Simulation summary

r2SCAN meta-GGA run on ZnSc3C (space group #221) finished: main component V_zz of the EFG tensor at Sc = -11.0 ×10²¹ V/m², quadrupole asymmetry parameter for scandium = 0.00, abs(C_Q) for Sc = 58.4 MHz, highest-frequency Sc NQR line = 12.5 MHz, main component V_zz of the EFG tensor at Zn = 0.00 ×10²¹ V/m², main component V_zz of the EFG tensor at C = 0.00 ×10²¹ V/m²
r2SCAN+rVV10 run on PuAgCsCl5 (space group #15) finished: m*_h,∥c = 38 m0
HSE06 hybrid DFT run on Ag7SiF12 (space group #148) finished: computed bandgap E_g for a single spin orientation = 2.65 eV
r2SCAN meta-GGA run on SrGa2Sn4 (space group Cmmm) finished: main component V_zz of the EFG tensor at Sr = 1.94 ×10²¹ V/m², quadrupole asymmetry parameter for strontium = 0.07, abs(C_Q) for Sr = 14.3 MHz, highest-frequency Sr NQR line = 2.39 MHz, main component V_zz of the EFG tensor at Ga = -1.47 ×10²¹ V/m², quadrupole asymmetry parameter for gallium = 0.61
r2SCAN+rVV10 run on BiPdBa (space group #194) finished: modulus of rigidity = 18.0 GPa, elastic modulus (E) = 48.4 GPa, Poisson's ratio ν = 0.34, D_calc = 8.05 g/cm3, hydrostatic bulk modulus = 47.6 GPa, A_U = 0.71
r2SCAN meta-GGA run on Cu2Ag2TeO6 (space group #12), evaluated at temperature T = 300 K finished: upper cut-off frequency enclosing 50% of the integrated spectral thermal conductivity κ(ω) = 71 cm-1, upper cut-off frequency enclosing 90% of the integrated spectral thermal conductivity κ(ω) = 219 cm-1
r2SCAN meta-GGA run on Ni4TbSi (space group #65) finished: main component V_zz of the EFG tensor at Si = 2.68 ×10²¹ V/m², quadrupole asymmetry parameter for silicon = 0.09
HSE06 hybrid DFT run on Bi3Zn2Ca2 (space group #2), Pb-for-Bi substitution (next to 1 Bi, 6 Ca and 1 Zn), substituted fraction x = 1/12 finished: density of electronic states g(E) within roughly 0.4 eV on either side of the Fermi level = 0.134 states/eV per atom
r2SCAN meta-GGA run on BiAgCa2S4 (space group #10), at the lattice parameters of Ca2AgBiSe4 finished: average nearest-neighbor distance = 2.923 Å, average distance from the S site to its 6 nearest neighbors = 2.958 Å
r2SCAN + spin-orbit coupling run on TiMg6O8 (space group #225), CB electrons finished: thermoelectric power at 300 K and a carrier density of 1e+18 cm⁻³ = -792 uV/K, thermoelectric power at 300 K and a carrier density of 1e+19 cm⁻³ = -594 uV/K, thermoelectric power at 300 K and a carrier density of 1e+20 cm⁻³ = -396 uV/K, thermoelectric power at 300 K and a carrier density of 1e+21 cm⁻³ = -200 uV/K
HSE06 hybrid DFT run on ordered Mg0.5Hg0.5O (space group #166) finished: computed E_g = 1.10 eV
r2SCAN meta-GGA run on Mg9CuO10 (space group #12) finished: avg. Bader vol. (Cu) = 8.8 Å^3, avg. Bader vol. (Mg) = 4.4 Å^3, avg. Bader vol. (O) = 13.7 Å^3
r2SCAN meta-GGA run on NaPd2Ge2 (space group I4/mmm) finished: imaginary part of the dielectric constant due to interband transitions at 3 eV = 7.0, imaginary part of the dielectric constant due to interband transitions at 5 eV = 5.4
r2SCAN+U run on RhFeAc2O6 (space group #14) finished: CBM effective mass = 1.90 m0
r2SCAN meta-GGA run on TiSc8 (space group #139) finished: D_calc = 3.10 g/cm3
optB86b-vdW run on MoW2Ta (space group #6) finished: atomic volume = 16.2 Å3/atom
r2SCAN+U shifted to the HSE06 gap run on natrochalcite-type Mo2Co2NaO10H3 finished: zero-frequency electronic refractive index = 1.98, ε_inf = 3.92, RI at 589 nm = 2.04, long-wavelength refractive-index anisotropy = 0.103, 589 nm birefringence = 0.114, Abbe's number = 24
r2SCAN meta-GGA run on AlAuS2 (space group #15) finished: main component V_zz of the EFG tensor at Al = 2.01 ×10²¹ V/m², quadrupole asymmetry parameter for aluminum = 0.50, abs(C_Q) for Al = 7.12 MHz, highest-frequency Al NQR line = 2.04 MHz, main component V_zz of the EFG tensor at S = 6.17 ×10²¹ V/m², quadrupole asymmetry parameter for sulfur = 0.08
HSE06 hybrid DFT run on Cs2AlF6 (space group Fm-3m) finished: computed E_g (direct) = 0.94 eV
HSE06 hybrid DFT run on α-Al2O3 (space group R-3c), Cl on O's site next to interstitial O finished: binding energy E_b (E_F at midgap, positive = bound) = 0.85 eV, binding energy E_b (neutral defects, positive = bound) = 4.29 eV
MACE-MPA-0+D3(BJ) (machine-learned potential) run on Sb4Se3 (space group #166), +2% uniaxial deformation along [1-100] finished: lowest zone-center optical phonon frequency (negative if imaginary) = 42.27 cm-1
DFT (PBEsol) run on V6Ti5Sc3NaN15 (space group #5) finished: formation energy per atom = -1.52 eV per atom
r2SCAN meta-GGA run on lanthanum yttriate (space group #5) (remark: signs depend on the cell's orientation) finished: piezoelectric charge coefficient d14 = 0.6 pC/N, piezoelectric charge coefficient d16 = -2.1 pC/N, piezoelectric charge coefficient d21 = -0.5 pC/N, piezoelectric charge coefficient d22 = -0.6 pC/N, piezoelectric charge coefficient d23 = 0.1 pC/N, piezoelectric charge coefficient d25 = 0.6 pC/N
rSCAN run on NiRuMoW (space group #25), -0.8% uniaxial deformation along [010] finished: density of electronic states g(E) within roughly 0.2 eV on either side of the Fermi level = 0.925 states/eV per atom, average electron speed at the Fermi level = 3.512 10⁵ m/s